C28H20CuN6O8S2 in P-1 was studied in r2SCAN+rVV10, where its d_NN(C–S) equals 1.74 angstrom and its d_NN(Cu–N) equals 1.96 angstrom. Within LDA, Ag substituting for Al in gamma-TiAl in P4/mmm (1 in 16) (remark: doubtful: it includes the strain energy of another functional's geometry) is found to have a substitutional energy of 0.73 eV. Within HSE06, AgMoNi2 in No. 139 is found to have a computed E_g of 0.00 eV. In on C's site in 4H-SiC in P63mc (site 2b at 1/3 2/3 0.44) was studied in HSE06 (remark: further charges may be stable), where its acceptor ionization energy (-/0) equals 2.07 eV and its (-/0) level's depth below the conduction band minimum equals 1.07 eV. NaCo(CO3)(SO4) in P1 was studied in r2SCAN+U, where its hole mass along the a-axis equals 4.5 m_0. Nb2IrS6 in C2/m was studied in rev-vdW-DF2, where its E_f equals -0.94 eV per atom. Within r²SCAN, SrCa2Ga2Si2 in Immm is found to have a visible transmittance T_vis at a film thickness of 10 nm of 29 %, a width of the hyperbolic frequency range of 0.41 eV and a mean imaginary dielectric constant ε₂ due to interband transitions at wavelengths of 800 to 2500 nm of 8.8. Within r²SCAN, HgZnF4 in C2/c is found to have a volumetric mass density of 7.29 g/cm^3, an E_hull (compound itself excluded from the hull) of 22 meV atom⁻¹ and a cohesive energy E_c of 2.96 eV per atom.